{"formula": "tetragonal VPd₁₄Zn", "sg": "P4/mmm, no. 123", "xc": "r2SCAN", "magnetic moment per atom [Bohr magnetons per atom]": 0.0}
{"formula": "tau-MnAl", "sg": "P4/mmm", "case": "(101) surface, ending in MnAl over MnAl", "xc": "r2SCAN", "on-site magnetic moment μ of the outermost Mn atoms [μ_B]": 3.71}
{"formula": "tetragonal RuIr₂O₆", "sg": "P4₂/mnm, no. 136", "case": "double counting: following, bands: r2scan, kelvin: 600, wavelength: 633", "xc": "r2SCAN+DMFT at 600 K with no U on the anions", "E_g from paramagnetic DMFT optics [eV]": 0.0, "DMFT reflectance at 633 nm [%]": 37, "absorption coefficient at a wavelength of 633 nm from dynamical mean-field theory [per μm]": 35.6, "∫σ_DMFT(ω)dω/∫σ_band(ω)dω for ħω below 0.5 eV [%]": 102, "solar absorptivity of the planar metal surface from dynamical mean-field theory [%]": 57, "DMFT luminous transmittance of a 10 nm thick film [%]": 74}
{"formula": "cubic Mo₆AlGe", "sg": "Pm3̄, no. 200", "xc": "r2SCAN", "ratio of absorption cross-section to particle volume for a small sphere suspended in water at wavelengths of 400 to 700 nm [μm²/μm³]": 8.9, "ratio of absorption cross-section to particle volume for a small sphere suspended in water at wavelengths of 700 to 1350 nm [μm²/μm³]": 3.6}
{"formula": "cubic Zn₈TeSe₇", "sg": "F4̄3m, no. 216", "case": "mobile holes (h⁺)", "xc": "PBEsol on HSE06 bands + SOC", "DOS effective mass including valley degeneracy at 300 K [m_e]": 0.92, "effective density of states (300 K) [×10¹⁹ per cm³]": 2.2, "modeled Seebeck coefficient at a carrier concentration of 1 × 10¹⁸ cm⁻³ and 300 K [uV/K]": 440, "modelled peak thermoelectric power factor at 300 K [μW/(cm K²)]": 9.2, "electronic contribution to the dielectric constant": 6.40, "ε_s": 9.5}
{"formula": "orthorhombic SrPdGa₃", "sg": "Cmcm, no. 63", "xc": "r2SCAN", "Pd 4d orbital occupancy per atom": 9.3, "normalized first moment of the occupied Pd 4d projected density of states about E_F [eV]": -3.33, "Ga 4s orbital occupancy per atom": 1.2, "normalized first moment of the occupied Ga 4s projected density of states about E_F [eV]": -6.19, "Ga 4p orbital occupancy per atom": 2.3, "normalized first moment of the occupied Ga 4p projected density of states about E_F [eV]": -2.92}
{"formula": "PbBr3", "sg": "C2/m", "case": "+2.25% shear strain between [100] and [010]", "xc": "evGW0@PBEsol", "calculated minimum vertical band gap [eV]": 3.637}
{"formula": "triclinic RhV₃S₆", "sg": "P1̄, no. 2", "xc": "r2SCAN+U and PBEsol+U", "electronic contribution to the dielectric constant": 24.4, "lattice contribution to the static dielectric constant": 4.45, "refractive index": 4.94, "n_max − n_min": 0.823, "sub-gap reflectivity R": 0.440, "electronic polarizability α_e [Å³ per formula unit]": 36.4}
{"formula": "Zr5P2Se4", "sg": "R-3m", "xc": "r2SCAN+rVV10", "imaginary dielectric function ε_2 (interband only) at 0.5 eV": 43, "imaginary dielectric function ε_2 (interband only) at 0.75 eV": 29, "imaginary dielectric function ε_2 (interband only) at 1 eV": 22, "imaginary dielectric function ε_2 (interband only) at 1.25 eV": 26, "imaginary dielectric function ε_2 (interband only) at 1.5 eV": 28, "imaginary dielectric function ε_2 (interband only) at 2 eV": 20}
{"formula": "Tl3AsSe3", "sg": "R3m", "xc": "r2SCAN0", "calculated minimum vertical gap between the valence and conduction bands [eV]": 2.14, "experiment": "band gap 1.3 eV"}
{"formula": "triclinic C₃₂H₃₄N₄O₂", "sg": "P1̄, no. 2", "xc": "r2SCAN+rVV10", "formation energy relative to the convex hull [meV per atom]": 281, "E_coh [eV atom⁻¹]": 4.85, "D_calc [g/cm^3]": 1.28}
{"formula": "monoclinic PSeCl", "sg": "C2/m, no. 12", "xc": "r2SCAN+rVV10", "electron density-of-states effective mass [m_e]": 0.83, "conduction band effective density of states N_c at 300 K [cm⁻³]": 1.9e+19, "energy separation to the next conduction band [eV]": 0.11, "hole effective mass [m_e]": 2.2, "m_dh* [m_e]": 5.3, "effective valence band density of states (300 K) [cm⁻³]": 3.1e+20}